Calculated properties

DFT (PBE) predicts that indium aluminum arsenide (InAl₃As₄) [Amm2, no. 38] has a volume of the conventional unit cell of 398.8 Å³ and a number of formula units Z of 2.
PBE+U gives cesium vanadium oxide (Cs₆V₂O₇) [P2₁/c, no. 14] a unit cell volume (Z = 2) of 749.7 Å³ and a volume per atom of 24.99 Å³.
DFT (PBEsol) gives the Ti-In compound Ti₃In [I4/mmm, no. 139] a volume of the conventional unit cell (8 atoms) of 139.4 Å³ and a volume per atom of 17.43 Å³.
DFT (PBEsol) gives In₆Al₂Sb₅As₃ [Cm, no. 8] a unit cell volume (32 atoms) of 980.5 Å³.
r2SCAN meta-GGA predicts that Ti3AuN [P63/mmc] has a volume of the conventional unit cell (10 atoms) of 140.0 Å³ and a volume per atom of 14.00 Å³.
DFT-LDA gives the Ag-Sn compound AgSn [I4₁/amd, no. 141] a volume of the unit cell of 163.5 Å³ and a number of formula units Z of 4.
HSE06 hybrid DFT predicts that Mg3WP3 [Cmcm] has a cell volume (28 atoms) of 512.6 Å³ and a volume per atom of 18.31 Å³.
DFT-LDA predicts that the W-Al compound WAl₄ [I4/m, no. 87] has a unit cell volume of 148.3 Å³ and a number of formula units Z of 2.